First-principles data

With r2SCAN+SOC, we obtain for KAgSe (space group Cmcm) a volume of the conventional unit cell of 351.7 Å³ and a number of atoms in the cell of 12. With DFT (r2SCAN), we obtain for Pd2Ge3 (space group P63/mmc) a cell volume of 175.8 Å³ and a number of atoms in the cell of 10. With PET-OMat-S (machine-learned potential), we obtain for LiMgPdSn (space group P4/nmm) a unit-cell volume (8 atoms) of 141.4 Å³. With DFT (r2SCAN), we obtain for Mn2FeF6 (space group P4_2/mnm) a unit-cell volume (18 atoms) of 227.9 Å³ and a volume per atom of 12.66 Å³. Calculations on YTlSe2 (space group R-3m) with DFT (r2SCAN) yield a unit cell volume (hexagonal axes) of 349.8 Å³, a number of formula units Z of 3 and a volume per atom of 29.15 Å³. Calculations on PbGe2Se3 (space group P2_1/m) with PET-OMat-S (machine-learned potential) yield a volume of the conventional unit cell (Z = 2) of 325.5 Å³. With AM05, we obtain for Mo3Al5 (space group Fmm2) a unit cell volume of 485.4 Å³, a number of formula units Z of 4 and a volume per atom of 15.17 Å³. With hybrid DFT (HSE06), we obtain for Li2Ge (space group Cmcm) a unit cell volume of 185.2 Å³ and a number of formula units Z of 4. Calculations on Al5P4Sb (space group I-4) with TPSS yield a unit cell volume of 444.4 Å³ and a number of formula units Z of 2. With DFT (r2SCAN), we obtain for Mg2ZnO3 (space group Immm) a conventional cell volume (12 atoms) of 113.2 Å³ and a volume per atom of 9.437 Å³. Calculations on InGaAlN3 (space group Cmc2_1) with PET-MAD-S 1.6 (machine-learned potential) yield a cell volume V (24 atoms) of 295.1 Å³. Calculations on TiMnZnGa (space group Pmmm) with DFT (r2SCAN) yield a volume of the conventional unit cell (Z = 1) of 59.20 Å³.